According to r²SCAN, IrGaCa₂O₆ (space group P2₁/c) has a m_e* (DOS) of 9.6 mₑ, a N_C (300 K) of 7.5e+20 cm⁻³, a splitting between the lowest CB and the next like-spin CB of 0.00 eV, a m_h of 11 mₑ, a hole density-of-states effective mass of 10 mₑ and an effective density of states in the valence band at 300 K of 8.4e+20 cm⁻³.
At the r²SCAN+D3(BJ) level, MoWS2Se2 (space group Cm) shows a lattice parameter a of 12.85 Å, a b of 3.237 Å, a cell parameter along the c axis of 5.592 Å, a density of 7.223 g/cc, a ⟨d_NN⟩ of 2.440 Å and an avg. distance from Mo to its 6 NNs of 2.465 Å.
At the r²SCAN+U level, FeTe₆O₁₃ (space group P1̄) shows a magnetic moment of 0.00 μ_B/atom.
According to r²SCAN, Sc4AgZn2Ga (space group R-3m) has a free-carrier plasma frequency of 3.71 eV, a Fermi-surface rms average of v_F of 3.85 ×10⁵ m/s, a resistivity–mean free path product (ρλ) of 14.6 ×10⁻¹⁶ Ω m², a smallest principal plasma frequency of 3.60 eV, a highest plasma frequency ω_p in any direction of 3.77 eV and a resistivity scaling figure of merit ρλ for the best axis of 14.1 ×10⁻¹⁶ Ω m².